Simulation summary

Crystal	Symmetry	Method	Remark	Result
K2GeP2	Ibam, orthorhombic	HSEsol	-	cell volume (Z = 4) 553.2 Å³; volume per atom 27.66 Å³
PdPt2Sb2	R-3m, rhombohedral	DFT (r2SCAN)	-	cell volume (hexagonal axes) 299.2 Å³; number of atoms in the cell 15
MgCo6Ga6	P6/mmm	MACE-MPA-0 (machine-learned potential)	-	cell volume 171.7 Å³; number of atoms in the cell 13
InGa2AlAs4	P-4m2	PBE+D3	-	cell volume 197.2 Å³; number of atoms in the cell 8; volume per atom 24.64 Å³
CuMg2AlTe4	I-4	DFT (r2SCAN)	-	cell volume 487.5 Å³; number of formula units Z 2
Ba8Ag2Si	Cm, monoclinic	DFT (r2SCAN)	-	cell volume 1076 Å³; number of formula units Z 2
Ge4Ir6As4S9	Cmc21, orthorhombic	DFT (r2SCAN)	-	cell volume (92 atoms) 1580 Å³
La4PoTe5	Pmc21, orthorhombic	r²SCAN+rVV10	-	cell volume 691.8 Å³; number of formula units Z 2
Sc2InN3	P-3m1, trigonal	PET-OMat-S (machine-learned potential)	-	cell volume 72.15 Å³; number of atoms in the cell 6
antiperovskite Ni3ZnN	-	DFT-LDA	-	cell volume (5 atoms) 49.72 Å³; volume per atom 9.944 Å³
TaPt4S6Se4	P3m1, trigonal	rev-vdW-DF2	-	cell volume (15 atoms) 297.1 Å³
Sc2TaNbO8	P2, monoclinic	MACE-MPA-0+D3(BJ) (machine-learned potential)	-	cell volume 141.5 Å³; number of formula units Z 1; volume per atom 11.79 Å³
CsHg2InTe4	I222, orthorhombic	PET-OMat-S (machine-learned potential)	-	cell volume (16 atoms) 707.2 Å³
Cu5In	P-62m, hexagonal	DFT (r2SCAN)	-	cell volume (Z = 1) 78.16 Å³
YMgCu	P-62m, hexagonal	DFT (r2SCAN)	-	cell volume (9 atoms) 192.0 Å³
Si4GeC2Sn	Cm	DFT (PBE)	-	cell volume (32 atoms) 546.6 Å³
Sm4GaSbS9	Aea2, orthorhombic	AM05	-	cell volume (120 atoms) 2674 Å³
ScVCu4Ga2	P4/mmm	DFT (PBEsol)	not the ground state	cell volume 110.7 Å³; number of atoms in the cell 8
Hg3As2BrCl	P1, triclinic	optB88-vdW	-	cell volume 211.0 Å³; number of atoms in the cell 7
Sn2Hg3Se4Te	I4mm, tetragonal	DFT-LDA	-	cell volume (20 atoms) 489.7 Å³; volume per atom 24.49 Å³
Na2PdH4	I4/mmm, tetragonal	DFT (r2SCAN)	-	cell volume (Z = 2) 181.2 Å³; volume per atom 12.94 Å³
Ca3SnNb2O9	P-3m1, trigonal	DFT (PBEsol)	-	cell volume (Z = 1) 193.0 Å³; volume per atom 12.87 Å³
YGa2	P6/mmm, hexagonal	DFT (r2SCAN)	-	cell volume (3 atoms) 62.46 Å³
TaPt3	P21/m	hybrid DFT (HSE06)	-	cell volume (Z = 4) 246.9 Å³